Calculated properties

CaSn2O5 [P-1] / r²SCAN / rms atomic displacement of calcium per Cartesian direction at 298 K: 0.084 Å / rms atomic displacement of tin per Cartesian direction at 298 K: 0.067 Å / rms atomic displacement of oxygen per Cartesian direction at 298 K: 0.090 Å
Cs2NaTlF6 [Fm-3m] / r²SCAN / rms atomic displacement of cesium per Cartesian direction at 298 K: 0.125 Å / rms atomic displacement of sodium per Cartesian direction at 298 K: 0.115 Å / rms atomic displacement of thallium per Cartesian direction at 298 K: 0.094 Å / rms atomic displacement of fluorine per Cartesian direction at 298 K: 0.142 Å